CsICl3 (I4/mmm); r²SCAN+rVV10 shifted to the HSE06 gap; refractive index at long wavelengths: 2.27; electronic permittivity: 5.15; refractive index at 589 nm: 3.02; birefringence at long wavelengths: 0.381; birefringence at 589 nm: 1.174; onset of direct absorption at 1 per μm: 2.37 eV